We ran r²SCAN on DyFeC2 (Amm2) and found that its Dy 5d contribution to N(EF) in states per eV per Dy atom is 0.12, its Fe 3d contribution to N(EF) in states per eV per Fe atom is 0.33 and its C 2p contribution to N(EF) in states per eV per C atom is 0.046.
When Mn3C (Pnma) is calculated with r²SCAN, the Mn 3d contribution to N(EF) in states per eV per Mn atom is 0.58 and the C 2p contribution to N(EF) in states per eV per C atom is 0.14.